Computed values

When hexagonal intermetallic CaNi<sub>4</sub>Ga<sub>6</sub> (P-6m2) is calculated with r2SCAN meta-GGA, the spectral width of the hyperbolic regime is 0.00 eV and the average interband dielectric loss factor ε″ over the 800–2500 nm band is 50.
When tetragonal scandium zirconium magnesium nitride (ScZr<sub>2</sub>MgN) (P4/mmm) is calculated with DFT-LDA, the lowest zone-center optical phonon frequency (negative if imaginary) is 183.0 cm-1.
When triclinic C<sub>10</sub>H<sub>15</sub>Br<sub>2</sub>N<sub>3</sub>Zn (P-1) is calculated with r2SCAN+rVV10, the conduction-band effective mass 24° off the bc-plane normal is 2.9 m_e, the effective electron mass at 15° to the [1−1−1] direction is 5.3 m_e and the effective electron mass at 9° to the [01−1] direction is 7.6 m_e.
We ran r2SCAN meta-GGA on triclinic Na<sub>2</sub>Cu<sub>3</sub>Ge<sub>4</sub>O<sub>12</sub> (P-1) (remark: without LO-TO splitting) and found that its ω<sub>max</sub>(Γ) is 884 cm-1.
When trigonal potassium thallium manganese fluoride (KTlMnF<sub>6</sub>) (P-31c) is calculated with r2SCAN+U, the E above hull is 103 meV per atom, the theoretical density is 4.33 g/cm3 and the formation enthalpy with spin-orbit coupling is -2.551 eV per atom.
We ran r2SCAN meta-GGA on monoclinic intermetallic SrAu<sub>3</sub>Sn<sub>2</sub> (C2/m) (remark: metallic, and in good metals electrons carry most of the heat) and found that its bulk-to-shear modulus ratio is 4.47, its v<sub>l</sub> is 2.90 km s⁻¹, its transverse elastic wave velocity v<sub>t</sub> is 1.20 km s⁻¹, its Debye sound velocity v<sub>D</sub> is 1.36 km s⁻¹, its θ<sub>Debye</sub> is 142 K and its amorphous limit of the lattice thermal conductivity is 0.36 W/m·K.
When tetragonal potassium beryllium hydride (K<sub>3</sub>BeH<sub>5</sub>) (I4/mcm) is calculated with r2SCAN meta-GGA, the volume is 15.8 A^3/atom.
We ran r2SCAN meta-GGA on tetragonal intermetallic TiRuIr<sub>6</sub> (P4/mmm) and found that its N_3d(E<sub>F</sub>) of Ti in states/(eV·Ti atom) is 0.63, its N_4d(E<sub>F</sub>) of Ru in states/(eV·Ru atom) is 1.61 and its N_5d(E<sub>F</sub>) of Ir in states/(eV·Ir atom) is 0.61.
We ran r2SCAN meta-GGA on monoclinic titanium nickel germanide (Ti<sub>2</sub>NiGe<sub>2</sub>) (C2/m) and found that its second-order elastic constant C<sub>11</sub> is 255 GPa, its second-order elastic constant C<sub>12</sub> is 122 GPa, its second-order elastic constant C<sub>13</sub> is 81.6 GPa, its second-order elastic constant C<sub>22</sub> is 228 GPa, its second-order elastic constant C<sub>23</sub> is 120 GPa and its second-order elastic constant C<sub>33</sub> is 252 GPa.
We ran r2SCAN+rVV10 on Y2Cl3 (C2/m) (at 300 K) and found that its v<sub>median</sub> of heat carriers along the axis of largest κ is 1.9 km s⁻¹ and its median τ of heat-carrying phonons along the κ<sub>max</sub> direction is 9.1 ps.
When monoclinic La<sub>4</sub>ZnSe<sub>2</sub>S (P2/m) is calculated with r2SCAN+rVV10, the occupation n_4p per Se atom is 4.4, the occupied Se 4p band center relative to the Fermi level is -4.09 eV, the occupation n_3p per S atom is 4.5 and the occupied S 3p band center relative to the Fermi level is -4.31 eV.
When trigonal calcium cadmium phosphide (Ca<sub>2</sub>CdP<sub>2</sub>) (P3m1) is calculated with DFT (PBEsol) (remark: doubtful: two programs disagree under PBEsol), the lattice thermal conductivity perpendicular to the c axis at 300 K is 2.354 W/m·K.
When a sheet of Hf4ZrSe10 (+1.5% biaxial strain in its plane) is calculated with optPBE-vdW, the computed energy gap is 0.87 eV.
When rhombohedral intermetallic Sc<sub>3</sub>WRu<sub>4</sub> (R-3m) is calculated with r2SCAN meta-GGA, the CIE L* is 79, the a* (CIELAB colour) is 0.00, the b* value is 2 and the chroma in the CIE L*a*b* colour space is 2.
When C2H3AgN3O4Re (P-1) is calculated with r2SCAN + spin-orbit coupling, the spin-splitting energy ΔE (VB) is 0.00 meV, the valence-band spin-splitting constant is 0.00 eV Å, the conduction-band spin splitting is 0.00 meV and the spin-splitting parameter α of the conduction band is 0.00 eV Å.
We ran r2SCAN+rVV10 on triclinic PdBr<sub>4</sub>Cl (P-1) and found that its DOS effective mass m<sub>d</sub>* of the conduction band is 7.5 m_e, its effective density of states at the conduction band edge at 300 K is 5.1e+20 cm⁻³, its energy difference from the first conduction band to the next with the same spin is 0.00 eV, its effective mass of a hole (m*<sub>h</sub>) is 9.9 m_e, its DOS effective mass m*<sub>DOS</sub> (holes) is 8.7 m_e and its hole effective density of states (Nv) at 300 K is 6.4e+20 cm⁻³.